When Ag$_{3}$Mn$_{2}$O$_{5}$ [P$\bar{1}$, No. 2] is calculated with r2SCAN+U, the volumetric mass density is 7.31 g/cm^3.

When B2 RhAl [Pm-3m] is calculated with phonons alone in PBEsol, at 300 K, the electronic mean free path ℓ at room temperature is 54.9 nm.

We ran PET-OMat-S (machine-learned potential) on CoTi$_{3}$ [P4/mmm, No. 123] and found that its compression modulus is 128 GPa.

We ran PBE on LiCoSi2 [Cmcm] and found that its V/N is 12.9 A^3/atom.

When Mn2GeO4 [Imma] (double counting: following, kelvin: 600) is calculated with PBEsol+DMFT at 600 K, the DMFT magnetic-ion character of the band-edge states (lesser of the two edge values, 0 if there is no gap or a broad band defines it) is 0.0 %.

When potassium iodate [Cm, No. 8] is calculated with r2SCAN, the volumetric mass density is 4.00 g/cm^3, the energy relative to the most stable decomposition products is -95 meV per atom and the cohesive energy E$_{c}$ is 3.12 eV per atom. In experiments on KIO3 (P1), the density is 3.99 g/cm³.

We ran PBEsol, at 300 K with vibrations on ErZn$_{2}$Ga$_{2}$ [I4/mmm, No. 139] and found that its PBEsol volume at room temperature including vibrational effects is 17.50 A^3/atom.

We ran optB86b-vdW on a sheet of BP [P-6m2] (2 layers) and found that its energy of cleavage is 0.41 J m-2.

When Tl$_{4}$Ge$_{3}$Te$_{8}$ [C2, No. 5] is calculated with r2SCAN+rVV10, the rigidity modulus is 11 GPa and the Young modulus is 29 GPa.

When Sc$_{3}$Ga$_{2}$AlN$_{6}$ [Cm, No. 8] is calculated with WC (remark: doubtful: it includes the strain energy of another functional's geometry), the formation enthalpy is -1.48 eV per atom.

We ran MACE-MPA-0 (machine-learned potential) on Au$_{3}$Na$_{5}$O$_{4}$ [I4/mmm, No. 139] and found that its elastic stiffness coefficient c$_{44}$ is 20.91 GPa, its Poisson's ratio (Voigt–Reuss–Hill average) is 0.257, its longitudinal sound velocity v$_{l}$ (polycrystalline) is 3.818 km/s, its transverse sound velocity v$_{t}$ of the polycrystalline aggregate is 2.184 km/s and its elastic Debye temperature θ$_{D}$ is 283.3 K.

We ran r2SCAN+U on KTiCl3 [C2/m] and found that its net magnetic moment μ is 0.00 μ_B/atom.